First-principles data

HSE06 + SOC run on InAl2As3 (Cc), holes finished: thermopower S with 1e+18 carriers/cm³ at 600 K = 591 μV/K, thermopower S with 1e+19 carriers/cm³ at 600 K = 394 μV/K, thermopower S with 1e+20 carriers/cm³ at 600 K = 211 μV/K, thermopower S with 1e+21 carriers/cm³ at 600 K = 87 μV/K
r²SCAN + SOC run on SrLuCuS3 (Cmcm), electrons finished: thermopower S with 1e+18 carriers/cm³ at 600 K = -529 μV/K, thermopower S with 1e+19 carriers/cm³ at 600 K = -332 μV/K, thermopower S with 1e+20 carriers/cm³ at 600 K = -151 μV/K, thermopower S with 1e+21 carriers/cm³ at 600 K = -43 μV/K
r²SCAN + SOC run on CdP4 (cadmium tetraphosphide) (P2_1/c, No. 14), p-type conduction (remark: The undoped crystal's own electrons and holes change the coefficient by 10 μV/K or more up to 10¹⁹ per cm³ at 900 K, and the second set's often at heavier doping and lower temperature too. Those values hang on the gap, and on giving electrons and holes the same relaxation time. r2SCAN usually makes a gap too narrow. HSE06 gives these bands a gap of 1.03 eV) finished: thermopower S with 1e+18 carriers/cm³ at 600 K = 485 μV/K, thermopower S with 1e+19 carriers/cm³ at 600 K = 305 μV/K, thermopower S with 1e+20 carriers/cm³ at 600 K = 178 μV/K, thermopower S with 1e+21 carriers/cm³ at 600 K = 70 μV/K
r²SCAN + SOC run on Sr6Mg7H26 (C2/m, No. 12), mobile electrons finished: thermopower S with 1e+18 carriers/cm³ at 600 K = -633 μV/K, thermopower S with 1e+19 carriers/cm³ at 600 K = -434 μV/K, thermopower S with 1e+20 carriers/cm³ at 600 K = -237 μV/K, thermopower S with 1e+21 carriers/cm³ at 600 K = -55 μV/K
r²SCAN + SOC run on double perovskite Sr2CaUO6, mobile electrons (remark: The electrons are so heavy that they may hop rather than move in bands, which the calculation assumes) finished: thermopower S with 1e+18 carriers/cm³ at 600 K = -811 μV/K, thermopower S with 1e+19 carriers/cm³ at 600 K = -612 μV/K, thermopower S with 1e+20 carriers/cm³ at 600 K = -413 μV/K, thermopower S with 1e+21 carriers/cm³ at 600 K = -209 μV/K
HSE06 + SOC run on Ba4YSbO8 (Cmmm, No. 65), p-type conduction (remark: The holes are so heavy that they may hop rather than move in bands, which the calculation assumes) finished: thermopower S with 1e+18 carriers/cm³ at 600 K = 777 μV/K, thermopower S with 1e+19 carriers/cm³ at 600 K = 578 μV/K, thermopower S with 1e+20 carriers/cm³ at 600 K = 381 μV/K, thermopower S with 1e+21 carriers/cm³ at 600 K = 190 μV/K
HSE06 + SOC run on BaTaVO6 (P3), electrons (remark: The electrons are so heavy that they may hop rather than move in bands, which the calculation assumes) finished: thermopower S with 1e+18 carriers/cm³ at 600 K = -850 μV/K, thermopower S with 1e+19 carriers/cm³ at 600 K = -652 μV/K, thermopower S with 1e+20 carriers/cm³ at 600 K = -453 μV/K, thermopower S with 1e+21 carriers/cm³ at 600 K = -256 μV/K
HSE06 + SOC run on Ba2Y3Si2O8F5 (Pba2, No. 32), mobile electrons finished: thermopower S with 1e+18 carriers/cm³ at 600 K = -505 μV/K, thermopower S with 1e+19 carriers/cm³ at 600 K = -309 μV/K, thermopower S with 1e+20 carriers/cm³ at 600 K = -132 μV/K
HSE06 + SOC run on AgCdInSe3 (Cm), holes finished: thermopower S with 1e+18 carriers/cm³ at 600 K = 606 μV/K, thermopower S with 1e+19 carriers/cm³ at 600 K = 410 μV/K, thermopower S with 1e+20 carriers/cm³ at 600 K = 216 μV/K, thermopower S with 1e+21 carriers/cm³ at 600 K = 56 μV/K
HSE06 + SOC run on OsSi2 (osmium disilicide) (C2/m, No. 12), p-type conduction finished: thermopower S with 1e+18 carriers/cm³ at 600 K = 91 μV/K, thermopower S with 1e+19 carriers/cm³ at 600 K = 191 μV/K, thermopower S with 1e+20 carriers/cm³ at 600 K = 250 μV/K, thermopower S with 1e+21 carriers/cm³ at 600 K = 76 μV/K
r²SCAN + SOC run on CsAu(NH3) (C2/c, No. 15), p-type conduction (remark: The undoped crystal's own electrons and holes change the coefficient by 10 μV/K or more up to 10¹⁸ per cm³ at 900 K, and the second set's often at heavier doping and lower temperature too. Those values hang on the gap, and on giving electrons and holes the same relaxation time. r2SCAN usually makes a gap too narrow. HSE06 gives these bands a gap of 1.08 eV) finished: thermopower S with 1e+18 carriers/cm³ at 600 K = 585 μV/K, thermopower S with 1e+19 carriers/cm³ at 600 K = 387 μV/K, thermopower S with 1e+20 carriers/cm³ at 600 K = 191 μV/K, thermopower S with 1e+21 carriers/cm³ at 600 K = 50 μV/K
r²SCAN + SOC run on Sr4PdTi3O12 (P-1, No. 2), p-type conduction (remark: The undoped crystal's own electrons and holes change the coefficient by 10 μV/K or more up to 10¹⁹ per cm³ at 900 K, and the second set's often at heavier doping and lower temperature too. Those values hang on the gap, and on giving electrons and holes the same relaxation time. r2SCAN usually makes a gap too narrow) finished: thermopower S with 1e+18 carriers/cm³ at 600 K = 812 μV/K, thermopower S with 1e+19 carriers/cm³ at 600 K = 614 μV/K, thermopower S with 1e+20 carriers/cm³ at 600 K = 416 μV/K, thermopower S with 1e+21 carriers/cm³ at 600 K = 218 μV/K
r²SCAN + SOC run on SrAgScSe3 (P2_1/m, No. 11), p-type conduction (remark: The undoped crystal's own electrons and holes change the coefficient by 10 μV/K or more up to 10¹⁸ per cm³ at 900 K, and the second set's often at heavier doping and lower temperature too. Those values hang on the gap, and on giving electrons and holes the same relaxation time. r2SCAN usually makes a gap too narrow. HSE06 gives these bands a gap of 1.40 eV) finished: thermopower S with 1e+18 carriers/cm³ at 600 K = 574 μV/K, thermopower S with 1e+19 carriers/cm³ at 600 K = 377 μV/K, thermopower S with 1e+20 carriers/cm³ at 600 K = 192 μV/K, thermopower S with 1e+21 carriers/cm³ at 600 K = 49 μV/K
HSE06 + SOC run on ScSbSe3 (P2_1/m, No. 11), mobile electrons finished: thermopower S with 1e+18 carriers/cm³ at 600 K = -573 μV/K, thermopower S with 1e+19 carriers/cm³ at 600 K = -375 μV/K, thermopower S with 1e+20 carriers/cm³ at 600 K = -182 μV/K, thermopower S with 1e+21 carriers/cm³ at 600 K = -56 μV/K
HSE06 + SOC run on Ba4Te2SeS (P2/m, No. 10), p-type conduction finished: thermopower S with 1e+18 carriers/cm³ at 600 K = 549 μV/K, thermopower S with 1e+19 carriers/cm³ at 600 K = 355 μV/K, thermopower S with 1e+20 carriers/cm³ at 600 K = 187 μV/K, thermopower S with 1e+21 carriers/cm³ at 600 K = 85 μV/K
HSE06 + SOC run on Mg3Se2S (Cc), electrons finished: thermopower S with 1e+18 carriers/cm³ at 600 K = -394 μV/K, thermopower S with 1e+19 carriers/cm³ at 600 K = -204 μV/K, thermopower S with 1e+20 carriers/cm³ at 600 K = -73 μV/K
r²SCAN + SOC run on cubic magnesium germanide, p-type conduction (remark: The undoped crystal's own electrons and holes change the coefficient by 10 μV/K or more up to 10¹⁹ per cm³ at 600 K and up to 10²⁰ at 900 K, and the second set's often at heavier doping and lower temperature too. Those values, of which some even have their sign reversed, hang on the gap, and on giving electrons and holes the same relaxation time. r2SCAN usually makes a gap too narrow. HSE06 gives these bands a gap of 0.44 eV) finished: thermopower S with 1e+18 carriers/cm³ at 600 K = 93 μV/K, thermopower S with 1e+19 carriers/cm³ at 600 K = 393 μV/K, thermopower S with 1e+20 carriers/cm³ at 600 K = 235 μV/K, thermopower S with 1e+21 carriers/cm³ at 600 K = 88 μV/K
DFT-HSE06 run on HoP (Fm-3m), electrons finished: thermopower S with 1e+18 carriers/cm³ at 600 K = -10 μV/K, thermopower S with 1e+19 carriers/cm³ at 600 K = -10 μV/K, thermopower S with 1e+20 carriers/cm³ at 600 K = -13 μV/K, thermopower S with 1e+21 carriers/cm³ at 600 K = -30 μV/K
r²SCAN + SOC run on LuNbO4 (lutetium niobate) (P2/c, No. 13), mobile electrons finished: thermopower S with 1e+18 carriers/cm³ at 600 K = -775 μV/K, thermopower S with 1e+19 carriers/cm³ at 600 K = -576 μV/K, thermopower S with 1e+20 carriers/cm³ at 600 K = -379 μV/K, thermopower S with 1e+21 carriers/cm³ at 600 K = -190 μV/K
HSE06 + SOC run on BaZrO3 (Imma), electrons finished: thermopower S with 1e+18 carriers/cm³ at 600 K = -627 μV/K, thermopower S with 1e+19 carriers/cm³ at 600 K = -430 μV/K, thermopower S with 1e+20 carriers/cm³ at 600 K = -241 μV/K, thermopower S with 1e+21 carriers/cm³ at 600 K = -92 μV/K
r²SCAN + SOC run on CdZnSeS (P3m1), electrons finished: thermopower S with 1e+18 carriers/cm³ at 600 K = -341 μV/K, thermopower S with 1e+19 carriers/cm³ at 600 K = -161 μV/K, thermopower S with 1e+20 carriers/cm³ at 600 K = -51 μV/K
r²SCAN + SOC run on MoO3 (molybdenum(VI) oxide) (Pc, No. 7), p-type conduction finished: thermopower S with 1e+18 carriers/cm³ at 600 K = 832 μV/K, thermopower S with 1e+19 carriers/cm³ at 600 K = 634 μV/K, thermopower S with 1e+20 carriers/cm³ at 600 K = 436 μV/K, thermopower S with 1e+21 carriers/cm³ at 600 K = 244 μV/K
HSE06 + SOC run on C (carbon) (R-3m, No. 166), p-type conduction finished: thermopower S with 1e+18 carriers/cm³ at 600 K = -3 μV/K, thermopower S with 1e+19 carriers/cm³ at 600 K = 4 μV/K, thermopower S with 1e+20 carriers/cm³ at 600 K = 54 μV/K
DFT-HSE06 run on LiSmGe (P-62m, No. 189), mobile electrons finished: thermopower S with 1e+20 carriers/cm³ at 600 K = -73 μV/K, thermopower S with 1e+21 carriers/cm³ at 600 K = -19 μV/K
HSE06 + SOC run on YCl3 (yttrium(III) chloride) (C2/m, No. 12), p-type conduction finished: thermopower S with 1e+18 carriers/cm³ at 600 K = 703 μV/K, thermopower S with 1e+19 carriers/cm³ at 600 K = 505 μV/K, thermopower S with 1e+20 carriers/cm³ at 600 K = 310 μV/K, thermopower S with 1e+21 carriers/cm³ at 600 K = 133 μV/K
HSE06 + SOC run on α-PbO2-type magnesium fluoride, p-type conduction (remark: The holes are so heavy that they may hop rather than move in bands, which the calculation assumes) finished: thermopower S with 1e+18 carriers/cm³ at 600 K = 901 μV/K, thermopower S with 1e+19 carriers/cm³ at 600 K = 703 μV/K, thermopower S with 1e+20 carriers/cm³ at 600 K = 505 μV/K, thermopower S with 1e+21 carriers/cm³ at 600 K = 311 μV/K
HSE06 + SOC run on K2U2O7 (potassium diuranate) (P2_1/c, No. 14), p-type conduction finished: thermopower S with 1e+18 carriers/cm³ at 600 K = 727 μV/K, thermopower S with 1e+19 carriers/cm³ at 600 K = 528 μV/K, thermopower S with 1e+20 carriers/cm³ at 600 K = 331 μV/K, thermopower S with 1e+21 carriers/cm³ at 600 K = 142 μV/K
HSE06 + SOC run on K2Pb(SO4)2 (R-3m), electrons finished: thermopower S with 1e+18 carriers/cm³ at 600 K = -776 μV/K, thermopower S with 1e+19 carriers/cm³ at 600 K = -578 μV/K, thermopower S with 1e+20 carriers/cm³ at 600 K = -380 μV/K, thermopower S with 1e+21 carriers/cm³ at 600 K = -182 μV/K
r²SCAN + SOC run on Zr2O(AsO4)2 (C2/m), electrons finished: thermopower S with 1e+18 carriers/cm³ at 600 K = -822 μV/K, thermopower S with 1e+19 carriers/cm³ at 600 K = -624 μV/K, thermopower S with 1e+20 carriers/cm³ at 600 K = -425 μV/K, thermopower S with 1e+21 carriers/cm³ at 600 K = -228 μV/K
HSE06 + SOC run on layered LiCoO2 (R-3m), holes finished: thermopower S with 1e+18 carriers/cm³ at 600 K = 841 μV/K, thermopower S with 1e+19 carriers/cm³ at 600 K = 643 μV/K, thermopower S with 1e+20 carriers/cm³ at 600 K = 445 μV/K, thermopower S with 1e+21 carriers/cm³ at 600 K = 246 μV/K
r²SCAN + SOC run on MgV2O6 (magnesium metavanadate) (C2/c, No. 15), mobile electrons (remark: The electrons are so heavy that they may hop rather than move in bands, which the calculation assumes) finished: thermopower S with 1e+18 carriers/cm³ at 600 K = -830 μV/K, thermopower S with 1e+19 carriers/cm³ at 600 K = -632 μV/K, thermopower S with 1e+20 carriers/cm³ at 600 K = -433 μV/K, thermopower S with 1e+21 carriers/cm³ at 600 K = -235 μV/K
HSE06 + SOC run on Mg2CdTe3 (Cc, No. 9), p-type conduction finished: thermopower S with 1e+18 carriers/cm³ at 600 K = 614 μV/K, thermopower S with 1e+19 carriers/cm³ at 600 K = 416 μV/K, thermopower S with 1e+20 carriers/cm³ at 600 K = 226 μV/K, thermopower S with 1e+21 carriers/cm³ at 600 K = 76 μV/K